Simulation summary

Task: estimate the a learned potential, harmonic, on a structure that the potential relaxed and DFT didn't result for Li2CdCl4 (space group Pc).
Answer: upper-to-lower edge frequency ratio of the lowest phonon band gap (machine-learning potential, 1 if no gap) 1.05, ZPE (MLIP) 34.5 meV per atom and vibrational entropy at 298 K from a machine-learning potential 232.4 J/(mol K)

Task: estimate the a learned potential, harmonic, on a structure that the potential relaxed and DFT didn't result for ZrOsH6 (space group F-43m) (element: H).
Answer: upper-to-lower edge frequency ratio of the lowest phonon band gap (machine-learning potential, 1 if no gap) 1.21, ZPE (MLIP) 167.7 meV per atom, vibrational entropy at 298 K from a machine-learning potential 87.2 J/(mol K), average vibrational frequency of H from a machine-learning potential 1145 cm-1 and √⟨u²⟩ per Cartesian direction for H at T = 298 K (machine-learned force field) 0.160 Å

Task: estimate the a learned potential, harmonic, on a structure that the potential relaxed and DFT didn't result for cubic Hf3Ni3Sb4 (space group I-43d, No. 220) (element: Sb).
Answer: upper-to-lower edge frequency ratio of the lowest phonon band gap (machine-learning potential, 1 if no gap) 1.08, ZPE (MLIP) 29.0 meV per atom, vibrational entropy at 298 K from a machine-learning potential 352 J/(mol K), average vibrational frequency of Sb from a machine-learning potential 150 cm-1 and √⟨u²⟩ per Cartesian direction for Sb at T = 298 K (machine-learned force field) 0.066 Å

Q: What does PET-OMat, harmonic (on a structure that the potential relaxed and DFT didn't) give for triclinic MgMnSbF7 (space group P1, No. 1)?
A: The upper-to-lower edge frequency ratio of the lowest phonon band gap (machine-learning potential, 1 if no gap) is 1, the ZPE (MLIP) is 46.7 meV per atom, the vibrational entropy at 298 K from a machine-learning potential is 270 J/(mol K) and the MLIP harmonic C_V(298 K) is 216 J/(mol K).

Task: estimate the a learned potential, harmonic, on a structure that the potential relaxed and DFT didn't result for MgGa2Br8 (space group C2/m).
Answer: upper-to-lower edge frequency ratio of the lowest phonon band gap (machine-learning potential, 1 if no gap) 1.23, ZPE (MLIP) 25.0 meV per atom and vibrational entropy at 298 K from a machine-learning potential 474 J/(mol K)

Task: estimate the PET-MAD, harmonic (on a structure that the potential relaxed and DFT didn't) result for hexagonal LaIrZnH2 (space group P63/mmc, No. 194) (element: H).
Answer: upper-to-lower edge frequency ratio of the lowest phonon band gap (machine-learning potential, 1 if no gap) 1.28, ZPE (MLIP) 89.9 meV per atom, vibrational entropy at 298 K from a machine-learning potential 140.0 J/(mol K), MLIP harmonic C_V(298 K) 87.5 J/(mol K), average vibrational frequency of H from a machine-learning potential 1044 cm-1 and √⟨u²⟩ per Cartesian direction for H at T = 298 K (machine-learned force field) 0.175 Å

Task: estimate the a learned potential, harmonic, on a structure that the potential relaxed and DFT didn't result for rhombohedral BiInTe3 (space group R3m, No. 160).
Answer: upper-to-lower edge frequency ratio of the lowest phonon band gap (machine-learning potential, 1 if no gap) 1, ZPE (MLIP) 16.1 meV per atom and vibrational entropy at 298 K from a machine-learning potential 249.5 J/(mol K)

Task: estimate the PET-MAD, harmonic, on a structure that the potential relaxed and DFT didn't result for monoclinic AcAlCl6 (space group C2, No. 5).
Answer: upper-to-lower edge frequency ratio of the lowest phonon band gap (machine-learning potential, 1 if no gap) 1.38, ZPE (MLIP) 31.7 meV per atom and vibrational entropy at 298 K from a machine-learning potential 307.2 J/(mol K)

Q: What does a learned potential, harmonic, on a structure that the potential relaxed and DFT didn't give for orthorhombic MoGe2 (space group Pnma, No. 62) (element: Ge)?
A: The upper-to-lower edge frequency ratio of the lowest phonon band gap (machine-learning potential, 1 if no gap) is 1, the ZPE (MLIP) is 38.1 meV per atom, the vibrational entropy at 298 K from a machine-learning potential is 82.5 J/(mol K), the average vibrational frequency of Ge from a machine-learning potential is 197 cm-1 and the √⟨u²⟩ per Cartesian direction for Ge at T = 298 K (machine-learned force field) is 0.062 Å.

Q: What does a learned potential, harmonic, on a structure that the potential relaxed and DFT didn't give for BaPbCl4 (space group P4/mmm)?
A: The upper-to-lower edge frequency ratio of the lowest phonon band gap (machine-learning potential, 1 if no gap) is 1, the ZPE (MLIP) is 21.9 meV per atom and the vibrational entropy at 298 K from a machine-learning potential is 260.4 J/(mol K).

Task: estimate the a learned potential, harmonic, on a structure that the potential relaxed and DFT didn't result for monoclinic Mg3B5H21 (space group Cc, No. 9).
Answer: upper-to-lower edge frequency ratio of the lowest phonon band gap (machine-learning potential, 1 if no gap) 1.23, ZPE (MLIP) 203.5 meV per atom and vibrational entropy at 298 K from a machine-learning potential 313 J/(mol K)

Q: What does a learned potential, harmonic, on a structure that the potential relaxed and DFT didn't give for triclinic BeVO2(PO4) (space group P1, No. 1)?
A: The upper-to-lower edge frequency ratio of the lowest phonon band gap (machine-learning potential, 1 if no gap) is 1.02, the ZPE (MLIP) is 98.4 meV per atom and the vibrational entropy at 298 K from a machine-learning potential is 139.5 J/(mol K).

Q: What does a learned potential, harmonic, on a structure that the potential relaxed and DFT didn't give for orthorhombic LaNiHg2 (space group Cmcm, No. 63)?
A: The upper-to-lower edge frequency ratio of the lowest phonon band gap (machine-learning potential, 1 if no gap) is 1, the ZPE (MLIP) is 18.7 meV per atom and the vibrational entropy at 298 K from a machine-learning potential is 181.2 J/(mol K).

Q: What does PET-MAD, harmonic (on a structure that the potential relaxed and DFT didn't) give for hexagonal NaCuTe (space group P63/mmc, No. 194) (element: Na)?
A: The upper-to-lower edge frequency ratio of the lowest phonon band gap (machine-learning potential, 1 if no gap) is 1, the ZPE (MLIP) is 21.5 meV per atom, the vibrational entropy at 298 K from a machine-learning potential is 128.7 J/(mol K), the MLIP harmonic C_V(298 K) is 72.6 J/(mol K), the average vibrational frequency of Na from a machine-learning potential is 127 cm-1 and the √⟨u²⟩ per Cartesian direction for Na at T = 298 K (machine-learned force field) is 0.161 Å.

Q: What does PET-OMat, harmonic, on a structure that the potential relaxed and DFT didn't give for tetragonal LuU2N3 (space group I4/mmm, No. 139)?
A: The upper-to-lower edge frequency ratio of the lowest phonon band gap (machine-learning potential, 1 if no gap) is 1.53, the ZPE (MLIP) is 48.5 meV per atom and the vibrational entropy at 298 K from a machine-learning potential is 156.6 J/(mol K).

Q: What does PET-OMat, harmonic (on a structure that the potential relaxed and DFT didn't) give for La7Pt4As6 (space group R-3m)?
A: The upper-to-lower edge frequency ratio of the lowest phonon band gap (machine-learning potential, 1 if no gap) is 1, the ZPE (MLIP) is 20.6 meV per atom, the vibrational entropy at 298 K from a machine-learning potential is 734 J/(mol K) and the MLIP harmonic C_V(298 K) is 413 J/(mol K).

Task: estimate the a learned potential, harmonic, on a structure that the potential relaxed and DFT didn't result for hexagonal Pd2As (space group P-62m, No. 189).
Answer: upper-to-lower edge frequency ratio of the lowest phonon band gap (machine-learning potential, 1 if no gap) 1.1, ZPE (MLIP) 24.9 meV per atom and vibrational entropy at 298 K from a machine-learning potential 117.3 J/(mol K)

Task: estimate the a learned potential, harmonic, on a structure that the potential relaxed and DFT didn't result for orthorhombic Zn2SbN3 (space group Imm2, No. 44) (element: Sb).
Answer: upper-to-lower edge frequency ratio of the lowest phonon band gap (machine-learning potential, 1 if no gap) 1.49, ZPE (MLIP) 69.1 meV per atom, vibrational entropy at 298 K from a machine-learning potential 118.2 J/(mol K), average vibrational frequency of Sb from a machine-learning potential 210 cm-1 and √⟨u²⟩ per Cartesian direction for Sb at T = 298 K (machine-learned force field) 0.061 Å

Task: estimate the a learned potential, harmonic, on a structure that the potential relaxed and DFT didn't result for monoclinic KBSe2 (space group C2/c, No. 15) (element: K).
Answer: upper-to-lower edge frequency ratio of the lowest phonon band gap (machine-learning potential, 1 if no gap) 2.12, ZPE (MLIP) 44.5 meV per atom, vibrational entropy at 298 K from a machine-learning potential 133.6 J/(mol K) and average vibrational frequency of K from a machine-learning potential 96 cm-1

Q: What does PET-MAD, harmonic (on a structure that the potential relaxed and DFT didn't) give for KCu4Se4 (space group Cmmm) (element: Cu)?
A: The upper-to-lower edge frequency ratio of the lowest phonon band gap (machine-learning potential, 1 if no gap) is 1.08, the ZPE (MLIP) is 23.5 meV per atom, the vibrational entropy at 298 K from a machine-learning potential is 370.8 J/(mol K), the MLIP harmonic C_V(298 K) is 216.0 J/(mol K), the average vibrational frequency of Cu from a machine-learning potential is 132 cm-1 and the √⟨u²⟩ per Cartesian direction for Cu at T = 298 K (machine-learned force field) is 0.144 Å.

Q: What does PET-MAD, harmonic (on a structure that the potential relaxed and DFT didn't) give for beta-PtO2 (space group Pnnm)?
A: The upper-to-lower edge frequency ratio of the lowest phonon band gap (machine-learning potential, 1 if no gap) is 1.48, the ZPE (MLIP) is 77.5 meV per atom, the vibrational entropy at 298 K from a machine-learning potential is 50.1 J/(mol K) and the MLIP harmonic C_V(298 K) is 52.8 J/(mol K).

Task: estimate the PET-OMat, harmonic, on a structure that the potential relaxed and DFT didn't result for hexagonal DyTaN2 (space group P63/mmc, No. 194).
Answer: upper-to-lower edge frequency ratio of the lowest phonon band gap (machine-learning potential, 1 if no gap) 2.11, ZPE (MLIP) 63.3 meV per atom and vibrational entropy at 298 K from a machine-learning potential 83.6 J/(mol K)

Q: What does PET-OMat, harmonic (on a structure that the potential relaxed and DFT didn't) give for trigonal YIrH3 (space group P-3m1, No. 164) (element: H)?
A: The upper-to-lower edge frequency ratio of the lowest phonon band gap (machine-learning potential, 1 if no gap) is 2.18, the ZPE (MLIP) is 128.5 meV per atom, the vibrational entropy at 298 K from a machine-learning potential is 87.0 J/(mol K), the MLIP harmonic C_V(298 K) is 69.5 J/(mol K), the average vibrational frequency of H from a machine-learning potential is 1060 cm-1 and the √⟨u²⟩ per Cartesian direction for H at T = 298 K (machine-learned force field) is 0.165 Å.

Task: estimate the a learned potential, harmonic, on a structure that the potential relaxed and DFT didn't result for monoclinic La3(CN2)4I (space group P21/m, No. 11).
Answer: upper-to-lower edge frequency ratio of the lowest phonon band gap (machine-learning potential, 1 if no gap) 1.48, ZPE (MLIP) 97.0 meV per atom and vibrational entropy at 298 K from a machine-learning potential 350 J/(mol K)

Task: estimate the PET-OMat, harmonic, on a structure that the potential relaxed and DFT didn't result for InTaS3I (space group Cmc21).
Answer: upper-to-lower edge frequency ratio of the lowest phonon band gap (machine-learning potential, 1 if no gap) 1.25, ZPE (MLIP) 33.2 meV per atom and vibrational entropy at 298 K from a machine-learning potential 222.0 J/(mol K)

Task: estimate the a learned potential, harmonic, on a structure that the potential relaxed and DFT didn't result for monoclinic Ba5Zr5Ge2S19 (space group P21/m, No. 11).
Answer: upper-to-lower edge frequency ratio of the lowest phonon band gap (machine-learning potential, 1 if no gap) 1, ZPE (MLIP) 35.0 meV per atom and vibrational entropy at 298 K from a machine-learning potential 1051 J/(mol K)

Task: estimate the a learned potential, harmonic, on a structure that the potential relaxed and DFT didn't result for In3Bi2 (space group P-3m1).
Answer: upper-to-lower edge frequency ratio of the lowest phonon band gap (machine-learning potential, 1 if no gap) 1, ZPE (MLIP) 12.2 meV per atom and vibrational entropy at 298 K from a machine-learning potential 288.5 J/(mol K)

Task: estimate the a learned potential, harmonic, on a structure that the potential relaxed and DFT didn't result for tetragonal TlBH4 (space group P42/nmc, No. 137).
Answer: upper-to-lower edge frequency ratio of the lowest phonon band gap (machine-learning potential, 1 if no gap) 2.65, ZPE (MLIP) 180.0 meV per atom and vibrational entropy at 298 K from a machine-learning potential 93.0 J/(mol K)

Task: estimate the a learned potential, harmonic, on a structure that the potential relaxed and DFT didn't result for tetragonal LaAu3In4 (space group P4/mmm, No. 123) (element: La).
Answer: upper-to-lower edge frequency ratio of the lowest phonon band gap (machine-learning potential, 1 if no gap) 1, ZPE (MLIP) 18.9 meV per atom, vibrational entropy at 298 K from a machine-learning potential 367.2 J/(mol K), average vibrational frequency of La from a machine-learning potential 74 cm-1 and √⟨u²⟩ per Cartesian direction for La at T = 298 K (machine-learned force field) 0.108 Å

Task: estimate the PET-MAD, harmonic (on a structure that the potential relaxed and DFT didn't) result for Ni3N (space group R-3c).
Answer: upper-to-lower edge frequency ratio of the lowest phonon band gap (machine-learning potential, 1 if no gap) 1.59, ZPE (MLIP) 52.5 meV per atom, vibrational entropy at 298 K from a machine-learning potential 98.8 J/(mol K) and MLIP harmonic C_V(298 K) 83.2 J/(mol K)

Q: What does PET-MAD, harmonic (on a structure that the potential relaxed and DFT didn't) give for wurtzite AlP (space group P63mc)?
A: The upper-to-lower edge frequency ratio of the lowest phonon band gap (machine-learning potential, 1 if no gap) is 1, the ZPE (MLIP) is 56.9 meV per atom, the vibrational entropy at 298 K from a machine-learning potential is 40.8 J/(mol K) and the MLIP harmonic C_V(298 K) is 41.0 J/(mol K).
Experimentally, AlP (F-43m) has a standard entropy of 11.3 cal/(mol K) (298 K). Experimentally, AlP (zincblende, F-43m) has a heat capacity of 42.2 J/(mol K).

Q: What does PET-MAD, harmonic (on a structure that the potential relaxed and DFT didn't) give for cubic W3Re (space group Pm-3n, No. 223)?
A: The upper-to-lower edge frequency ratio of the lowest phonon band gap (machine-learning potential, 1 if no gap) is 1, the ZPE (MLIP) is 25.5 meV per atom, the vibrational entropy at 298 K from a machine-learning potential is 148.0 J/(mol K) and the MLIP harmonic C_V(298 K) is 96.0 J/(mol K).